Ni2B (C2/m)
functional: DFT-r2SCAN
states at the Fermi level per eV per atom of its element (Ni 3d): 0.50
states at the Fermi level per eV per atom of its element (B 2p): 0.17

CuMg2GaSe4 (I-42m), Zn on Cu's site
functional: DFT-HSE06
remark: further charges may be stable
transition level above valence band (+1/0): 2.18 eV
transition level below conduction band (+1/0): 0.03 eV

Sr2NiPtN (P4/mmm)
functional: DFT-r2SCAN
mean Bader charge (Sr): 1.39 e
mean Bader charge (Ni): 0.13 e
mean Bader charge (Pt): -1.46 e
mean Bader charge (N): -1.46 e

Ti4SnSb (P-6m2)
functional: optB88-vdW
remark: doubtful: it includes the strain energy of another functional's geometry
energy of formation: -0.30 eV per atom